At the GGA-PBE level, cubic double perovskite Ba2MgWO6 (remark: without LO-TO splitting) shows a highest optical phonon frequency at Γ of 778 1/cm. In the lab, it shows a highest zone-centre phonon of 817 cm⁻¹ (ordered perovskite, nu1 mode of WO6 octahedron, Raman). According to r²SCAN+rVV10, As2 Cs2 Ga2 O1 in C2/m (at 300 K) has a lattice thermal conductivity κ_L of an individual 100 nm crystallite along the a axis of 2.3 W/(m K), an intragranular κ_lat along the b axis (grain size 100 nm) of 2.2 W/(m K) and a lattice thermal conductivity κ_L of an individual 100 nm crystallite along the c axis of 1.2 W/(m K).